DFT results

Q: What does r2SCAN shifted to the HSE06 gap give for Nd2Ti3O8Cl2 (Pbcn) (remark: 4f levels left out)?
A: The onset of direct absorption at 1 per μm is 4.69 eV, the computed onset above band gap is 0.02 eV, the onset of direct absorption at 10 per μm is 5.28 eV, the direct absorption at 589 nm is 0.00 per μm and the efficiency of an ideal solar cell 0.5 μm thick by direct absorption is 0.0 %.

Task: estimate the r2SCAN+U shifted to the HSE06 gap result for monoclinic CrLi₄AsO₆ (C2).
Answer: onset of direct absorption at 1 per μm 5.17 eV, computed onset above band gap 0.30 eV, onset of direct absorption at 10 per μm 5.55 eV, direct absorption at 589 nm 0.00 per μm and efficiency of an ideal solar cell 0.5 μm thick by direct absorption 0.0 %

Q: What does r2SCAN shifted to the HSE06 gap give for triclinic ReP₂O₇ (P1̄)?
A: The onset of direct absorption at 1 per μm is 3.48 eV, the computed onset above band gap is 0.14 eV, the onset of direct absorption at 10 per μm is 3.81 eV, the direct absorption at 589 nm is 0.00 per μm and the efficiency of an ideal solar cell 0.5 μm thick by direct absorption is 1.4 %.

Task: estimate the r2SCAN shifted to the HSE06 gap result for orthorhombic LaZr₂F₁₁ (lanthanum zirconium fluoride) (Ibam).
Answer: onset of direct absorption at 1 per μm 8.63 eV, computed onset above band gap 0.32 eV, onset of direct absorption at 10 per μm 8.93 eV, direct absorption at 589 nm 0.00 per μm and efficiency of an ideal solar cell 0.5 μm thick by direct absorption 0.0 %

Task: estimate the r2SCAN+rVV10 shifted to the HSE06 gap result for KPbAsF6 (P3).
Answer: onset of direct absorption at 1 per μm 6.68 eV, computed onset above band gap 0.73 eV, onset of direct absorption at 10 per μm 6.70 eV, direct absorption at 589 nm 0.00 per μm and efficiency of an ideal solar cell 0.5 μm thick by direct absorption 0.0 %

Task: estimate the r2SCAN+rVV10 shifted to the HSE06 gap result for Na(NH3)2NH2 (C2221).
Answer: onset of direct absorption at 1 per μm 4.13 eV, computed onset above band gap 0.08 eV, onset of direct absorption at 10 per μm 6.68 eV, direct absorption at 589 nm 0.00 per μm and efficiency of an ideal solar cell 0.5 μm thick by direct absorption 0.0 %

Task: estimate the r2SCAN+rVV10 shifted to the HSE06 gap result for triclinic C₂₅H₃₄O₃ (P1).
Answer: onset of direct absorption at 1 per μm 4.57 eV, computed onset above band gap 0.46 eV, onset of direct absorption at 10 per μm 5.08 eV, direct absorption at 589 nm 0.00 per μm and efficiency of an ideal solar cell 0.5 μm thick by direct absorption 0.0 %

Q: What does r2SCAN+rVV10 shifted to the HSE06 gap give for monoclinic CaSrAt₄ (P2/m)?
A: The onset of direct absorption at 1 per μm is 3.93 eV, the computed onset above band gap is 0.21 eV, the onset of direct absorption at 10 per μm is 4.67 eV, the direct absorption at 589 nm is 0.00 per μm and the efficiency of an ideal solar cell 0.5 μm thick by direct absorption is 0.2 %.